DFT results

According to r²SCAN, Sr2Pd3P3 (Immm) has an energy above hull of 0.0 meV/atom, a cohesive energy of 4.26 eV/atom, a states at Fermi level of 0.26 per eV per atom, an unenhanced Sommerfeld coefficient of 4.88 mJ/(mol K²) and a density of 6.37 g/cm³. At the r²SCAN+U level, Sr₃CeTi₄O₁₂ (Pm, monoclinic) shows an energy above hull of 0.0 meV/atom, a states at Fermi level of 0.15 per eV per atom, an unenhanced Sommerfeld coefficient of 7.2 mJ/(mol K²) and a density of 5.45 g/cm³. According to r²SCAN, Ni₉RuAl₂ (P4/mmm, tetragonal) has an energy above hull of 36 meV/atom, a cohesive energy of 4.86 eV/atom, a states at Fermi level of 0.72 per eV per atom, an unenhanced Sommerfeld coefficient of 20.3 mJ/(mol K²) and a density of 8.46 g/cm³. According to r²SCAN, ScMgZn (P-62m, hexagonal) has an energy above hull of 26 meV/atom, a cohesive energy of 2.65 eV/atom, a states at Fermi level of 0.52 per eV per atom, an unenhanced Sommerfeld coefficient of 3.72 mJ/(mol K²) and a density of 3.78 g/cm³. At the r²SCAN level, PuTcB₄ (Pbam, orthorhombic) shows an energy above hull of 0.0 meV/atom, a cohesive energy of 6.32 eV/atom, a states at Fermi level of 0.52 per eV per atom, an unenhanced Sommerfeld coefficient of 7.38 mJ/(mol K²), a density of 10.26 g/cm³ and a formation energy with spin-orbit coupling of -0.629 eV/atom. According to r²SCAN, ZrTa₂Sn (Cmcm, orthorhombic) has an energy above hull of 56 meV/atom, a cohesive energy of 6.49 eV/atom, a states at Fermi level of 0.59 per eV per atom, an unenhanced Sommerfeld coefficient of 5.56 mJ/(mol K²), a density of 11.6 g/cm³ and a formation energy with spin-orbit coupling of -0.277 eV/atom. According to r²SCAN, Y₂Pd₂In (Cmmm, orthorhombic) has an energy above hull of 26 meV/atom, a cohesive energy of 4.66 eV/atom, a states at Fermi level of 0.46 per eV per atom, an unenhanced Sommerfeld coefficient of 5.45 mJ/(mol K²) and a density of 7.45 g/cm³. According to r²SCAN, V4WCr5 (P4/mmm) has an energy above hull of 63 meV/atom, a cohesive energy of 4.37 eV/atom, a states at Fermi level of 0.79 per eV per atom, an unenhanced Sommerfeld coefficient of 18.7 mJ/(mol K²), a density of 8.36 g/cm³ and a formation energy with spin-orbit coupling of 0.045 eV/atom. According to r²SCAN+U, K₁₁Mn₄O₁₆ (I-42m, tetragonal) has an energy above hull of 8 meV/atom, a states at Fermi level of 0.33 per eV per atom, an unenhanced Sommerfeld coefficient of 24.2 mJ/(mol K²) and a density of 2.80 g/cm³. According to r²SCAN, Ti₅RhIr₄ (P4/mmm, tetragonal) has an energy above hull of 27 meV/atom, a cohesive energy of 6.64 eV/atom, a states at Fermi level of 0.94 per eV per atom, an unenhanced Sommerfeld coefficient of 22.1 mJ/(mol K²), a density of 12.44 g/cm³ and a formation energy with spin-orbit coupling of -0.900 eV/atom. At the r²SCAN level, La2MgRh4Bi3 (P-4m2) shows an energy above hull of 74 meV/atom, a cohesive energy of 4.44 eV/atom, a states at Fermi level of 0.53 per eV per atom, an unenhanced Sommerfeld coefficient of 12.5 mJ/(mol K²), a density of 9.88 g/cm³ and a formation energy with spin-orbit coupling of -0.578 eV/atom. At the r²SCAN level, Y₃MnAu₅ (R-3, rhombohedral) shows an energy above hull of 16 meV/atom, a cohesive energy of 4.45 eV/atom, a states at Fermi level of 0.54 per eV per atom, an unenhanced Sommerfeld coefficient of 11.43 mJ/(mol K²), a density of 11.42 g/cm³ and a formation energy with spin-orbit coupling of -0.846 eV/atom. According to r²SCAN, NdGa₂ (P6/mmm, hexagonal) has an energy above hull of 0.0 meV/atom, a states at Fermi level of 0.40 per eV per atom, an unenhanced Sommerfeld coefficient of 2.82 mJ/(mol K²) and a density of 6.99 g/cm³. Experiment gives it a Sommerfeld coefficient of 150 mJ/(mol K²). According to r²SCAN+rVV10, indium(I) selenide (In₂Se) (Cmcm, orthorhombic) has an energy above hull of 35 meV/atom, a cohesive energy of 3.07 eV/atom, a states at Fermi level of 0.21 per eV per atom, an unenhanced Sommerfeld coefficient of 1.50 mJ/(mol K²) and a density of 6.52 g/cm³. In the lab, In2Se (phase not stated) shows a density of 6.17 g/cm³. At the r²SCAN level, MgAgAu₂ (Fm-3m, cubic) shows an energy above hull of 22 meV/atom, a cohesive energy of 3.20 eV/atom, a states at Fermi level of 0.27 per eV per atom, an unenhanced Sommerfeld coefficient of 2.52 mJ/(mol K²), a density of 12.5 g/cm³ and a formation energy with spin-orbit coupling of -0.337 eV/atom. According to r²SCAN, L21 LaCu₂In has an energy above hull of 67 meV/atom, a cohesive energy of 3.82 eV/atom, a states at Fermi level of 0.35 per eV per atom, an unenhanced Sommerfeld coefficient of 3.32 mJ/(mol K²) and a density of 7.86 g/cm³. According to r²SCAN, Mg2Au4ZnSn (R-3m) has an energy above hull of 61 meV/atom, a cohesive energy of 3.09 eV/atom, a states at Fermi level of 0.25 per eV per atom, an unenhanced Sommerfeld coefficient of 4.64 mJ/(mol K²), a density of 11.79 g/cm³ and a formation energy with spin-orbit coupling of -0.355 eV/atom. According to r²SCAN, Ca₃ScHf₂As₆ (C2/m, monoclinic) has an energy above hull of 15 meV/atom, a cohesive energy of 4.72 eV/atom, a states at Fermi level of 0.20 per eV per atom, an unenhanced Sommerfeld coefficient of 5.8 mJ/(mol K²), a density of 5.86 g/cm³ and a formation energy with spin-orbit coupling of -1.371 eV/atom. At the r²SCAN level, Ca5Pt4 (C2/m) shows an energy above hull of 28 meV/atom, a cohesive energy of 4.59 eV/atom, a states at Fermi level of 0.27 per eV per atom, an unenhanced Sommerfeld coefficient of 5.76 mJ/(mol K²), a density of 7.58 g/cm³ and a formation energy with spin-orbit coupling of -0.867 eV/atom. At the r²SCAN level, Na3Mn2HfS6 (C2/m) shows an energy above hull of 26 meV/atom, a cohesive energy of 4.22 eV/atom, a states at Fermi level of 0.26 per eV per atom, an unenhanced Sommerfeld coefficient of 7.4 mJ/(mol K²), a density of 3.91 g/cm³ and a formation energy with spin-orbit coupling of -1.402 eV/atom. According to r²SCAN, YTa2B6 (P6/mmm) has an energy above hull of 73 meV/atom, a cohesive energy of 7.05 eV/atom, a states at Fermi level of 0.21 per eV per atom, an unenhanced Sommerfeld coefficient of 4.41 mJ/(mol K²), a density of 9.63 g/cm³ and a formation energy with spin-orbit coupling of -0.697 eV/atom. At the r²SCAN level, Yb₂Au (Pnma, orthorhombic) shows an energy above hull of 0.0 meV/atom, a cohesive energy of 3.21 eV/atom, a states at Fermi level of 0.99 per eV per atom, an unenhanced Sommerfeld coefficient of 7.02 mJ/(mol K²), a density of 11.34 g/cm³ and a formation energy with spin-orbit coupling of -0.761 eV/atom. At the r²SCAN level, CrPt₆Sn (P4/mmm, tetragonal) shows an energy above hull of 22 meV/atom, a cohesive energy of 5.45 eV/atom, a states at Fermi level of 1.06 per eV per atom, an unenhanced Sommerfeld coefficient of 20.08 mJ/(mol K²), a density of 17.87 g/cm³ and a formation energy with spin-orbit coupling of -0.316 eV/atom. According to r²SCAN, Ti4ON3 (Pm-3m) has an energy above hull of 59 meV/atom, a cohesive energy of 6.59 eV/atom, a states at Fermi level of 0.47 per eV per atom, an unenhanced Sommerfeld coefficient of 8.88 mJ/(mol K²) and a density of 5.44 g/cm³.